Simulation summary

According to DFT-PBEsol, rhombohedral ordered Mg0.5Zn0.5O [R3m] (+1.5% [11-20] uniaxial strain) has a volume of 11.9 Å³/atom.
According to DFT-r2SCAN, orthorhombic CaYRu2O6 [Imm2] has a volume of 11.6 Å³/atom.